We ran SevenNet-l3i5 (machine-learned potential) on tetragonal yttrium oxytelluride (space group I4/mmm, No. 139) and found that its volume of the unit cell is 196.3 Å³ and its number of atoms in the cell is 10. When hexagonal ScB3S6 (space group P-6, No. 174) is calculated with r2SCAN+rVV10, the cell volume (10 atoms) is 211.8 Å³ and the volume per atom is 21.18 Å³. We ran DFT (PBEsol) on tetragonal KLiAl2Si2 (space group P4mm, No. 99) and found that its conventional cell volume is 134.7 Å³, its number of formula units Z is 1 and its volume per atom is 22.46 Å³. We ran DFT-LDA on cubic tritin tetranitride (space group I-43d, No. 220) and found that its conventional cell volume (28 atoms) is 400.6 Å³. We ran MACE-MPA-0 (machine-learned potential) on orthorhombic Fe2CoAu (space group Pmmm, No. 47) (remark: doubtful: it relaxed to a cell whose proportions differ from the given one's by over 8%) and found that its unit cell volume is 53.61 Å³ and its number of formula units Z is 1. When 1T-titanium(IV) telluride (space group P-3m1, No. 164) is calculated with optB88-vdW, the volume of the conventional unit cell is 85.24 Å³ and the number of formula units Z is 1. We ran MACE-MPA-0 (machine-learned potential) on hexagonal Gd2In (space group P6_3/mmc, No. 194) and found that its volume of the unit cell (6 atoms) is 173.6 Å³ and its volume per atom is 28.94 Å³. When chalcopyrite AgGaSe2 (space group I-42d) is calculated with DFT (PBEsol), the volume of the unit cell is 391.3 Å³ and the number of formula units Z is 4. We ran r2SCAN+U on Na5Mn6Pd12O36 (space group Cm) and found that its volume of the unit cell is 1481 Å³ and its number of atoms in the cell is 118. When Li2BeSiSe4 (space group I-4) is calculated with PET-OMAD-S (machine-learned potential), the unit-cell volume (Z = 2) is 331.1 Å³. We ran rVV10 on monoclinic PtV2S2Se4 (space group C2/m, No. 12) and found that its unit cell volume is 360.6 Å³ and its number of formula units Z is 2. When IrAl (space group P213) is calculated with CHGNet 0.3.0 (machine-learned potential), the conventional cell volume is 113.0 Å³ and the number of formula units Z is 4. We ran DFT-LDA on monoclinic PbSn2CdS4 (space group P2/m, No. 10) and found that its cell volume V is 182.7 Å³ and its number of formula units Z is 1. When monoclinic Cu2HgGeS3Se (space group Cm, No. 8) is calculated with DFT (PBEsol), the cell volume V is 324.6 Å³ and the number of formula units Z is 2. When tetragonal SrCa3Ru4P4 (space group I4mm, No. 107) is calculated with r2SCAN meta-GGA, the cell volume V (24 atoms) is 531.3 Å³. When Kr (space group Fm-3m) is calculated with HSE06+D3, the cell volume is 218.2 Å³ and the number of atoms in the cell is 4. When orthorhombic Y2Ni3Sn5 (space group Cmc2_1, No. 36) is calculated with r2SCAN meta-GGA, the cell volume is 800.4 Å³ and the number of formula units Z is 4. When cubic TiIr2Al (space group Fm-3m, No. 225) is calculated with PET-OMat-S (machine-learned potential), the unit-cell volume (Z = 4) is 232.7 Å³. We ran r2SCAN meta-GGA on monoclinic Y5GaGe3 (space group Cm, No. 8) and found that its volume of the conventional unit cell (18 atoms) is 431.9 Å³ and its volume per atom is 24.00 Å³. When LiLaTi2O6 (space group Pmc21) is calculated with r2SCAN meta-GGA, the cell volume (20 atoms) is 229.2 Å³. When orthorhombic perovskite neodymium gallium oxide is calculated with r2SCAN+rVV10, the cell volume V is 229.2 Å³ and the number of formula units Z is 4. When hexagonal boron nitride (space group P-6m2, No. 187) is calculated with rev-vdW-DF2, the unit cell volume (Z = 2) is 35.35 Å³. We ran DFT (PBE) on NbWO4 (space group Cmmm) and found that its unit cell volume is 139.8 Å³, its number of formula units Z is 2 and its volume per atom is 11.65 Å³. When tetragonal Zn4SSeTe2 (space group I-42m, No. 121) is calculated with r2SCAN+D3(BJ)-ATM, the volume of the unit cell (16 atoms) is 389.9 Å³ and the volume per atom is 24.37 Å³.